r2SCAN meta-GGA predicts that I3O9Tl2 (#2) has an elastic constant (C11) of 52.5 GPa, an elastic constant (C12) of 18.4 GPa, an elastic constant (C13) of 22.8 GPa, an elastic constant (C22) of 53.7 GPa, an elastic constant (C23) of 16.4 GPa and an elastic constant (C33) of 52.8 GPa.

r2SCAN meta-GGA predicts that Au2BaGe2 (#139) has an elastic constant (C11) of 102 GPa, an elastic constant (C12) of 46.7 GPa, an elastic constant (C13) of 55.2 GPa, an elastic constant (C33) of 93.6 GPa, an elastic constant (C44) of 33.3 GPa and an elastic constant (C66) of 17.4 GPa.

r2SCAN meta-GGA gives Cu11Mg4O15 (#6) an elastic constant (C46) of 4.3 GPa.

r2SCAN meta-GGA gives AgMnSe4Zn2 (#121) an elastic constant (C11) of 66.9 GPa, an elastic constant (C12) of 52.9 GPa, an elastic constant (C13) of 52.2 GPa, an elastic constant (C33) of 80.5 GPa, an elastic constant (C44) of 21.9 GPa and an elastic constant (C66) of 22.1 GPa.

r2SCAN meta-GGA gives Sr6Bi2O11 (P1) an elastic constant (C11) of 131 GPa, an elastic constant (C12) of 61.3 GPa, an elastic constant (C13) of 57.0 GPa, an elastic constant (C22) of 139 GPa, an elastic constant (C23) of 55.0 GPa and an elastic constant (C33) of 178 GPa.

r2SCAN meta-GGA predicts that AgCaF4 (#88) has an elastic constant (C16) of 0.9 GPa.

r2SCAN+U gives kanonaite (AlMnO5Si) an elastic constant (C11) of 178 GPa, an elastic constant (C12) of 84.6 GPa, an elastic constant (C13) of 92.5 GPa, an elastic constant (C22) of 224 GPa, an elastic constant (C23) of 90.6 GPa and an elastic constant (C33) of 313 GPa.

r2SCAN meta-GGA gives Ca2LaZn6 (#191) an elastic constant (C11) of 96.6 GPa, an elastic constant (C12) of 42.0 GPa, an elastic constant (C13) of 38.3 GPa, an elastic constant (C33) of 48.1 GPa and an elastic constant (C44) of 22.3 GPa.

r2SCAN+U gives MoP3O9 (Cc) an elastic constant (C11) of 106 GPa, an elastic constant (C12) of 35.3 GPa, an elastic constant (C13) of 20.8 GPa, an elastic constant (C22) of 108 GPa, an elastic constant (C23) of 43.0 GPa and an elastic constant (C33) of 73.7 GPa.

r2SCAN meta-GGA gives Ba5Si (#12) an elastic constant (C11) of 19.2 GPa, an elastic constant (C12) of 5.7 GPa, an elastic constant (C13) of 4.3 GPa, an elastic constant (C22) of 33.3 GPa, an elastic constant (C23) of 5.4 GPa and an elastic constant (C33) of 14.4 GPa.

r2SCAN+rVV10 gives Cl6K2RbTl3 (#12) an elastic constant (C46) of -4.5 GPa.

r2SCAN meta-GGA predicts that Ge4La3Mg4 (#71) has an elastic constant (C44) of 33.7 GPa, an elastic constant (C55) of 43.1 GPa and an elastic constant (C66) of 44.6 GPa.